First-principles data

formula  space group  method  layer spacing in the crystal [Å]  shortest contact between layers [Å]
CrTc2O8  C2/m  r2SCAN+rVV10  5.56  2.80
Sn3BiS6  P2_1/m  r2SCAN+rVV10  8.69  3.14
IrPd2Se6  C2/m  r2SCAN+rVV10  4.97  3.16